compound; space group; case; functional; remark; result
CaGeO2S; P4mm, No. 99; -; HSE06; -; theoretical direct gap Eg,dir 1.233 eV
Zn4S3Se; Cm; -; r2SCAN; -; theoretical direct gap Eg,dir 2.400 eV
Y2Ge2O7; C2/m; +1% biaxial strain in the (001) plane; evGW0@r2SCAN; -; theoretical direct gap Eg,dir 6.720 eV
C5H5Br2N; Pca21, No. 29; -; DD-RSH-CAM; -; theoretical direct gap Eg,dir 5.229 eV
Cs2Ga2As2O; C2/m, No. 12; +4.5% shear strain between [100] and [010]; PBE0; -; "theoretical direct gap Eg,dir 2.428 eV; E_strained − E_unstrained 4.017 meV/atom; shear component of the stress tensor 1.062 GPa"
infinite-layer SrNiO2; -; -; HSE06; doubtful; theoretical direct gap Eg,dir 2.518 eV
NaBaSeF; P4/nmm, No. 129; on the lattice of NaBaTeF; GW (G0W0 from HSE06); -; theoretical direct gap Eg,dir 4.304 eV
ordered Cd0.5Hg0.25Zn0.25Te; Pm, No. 6; -; HSE06@PBE; -; theoretical direct gap Eg,dir 1.058 eV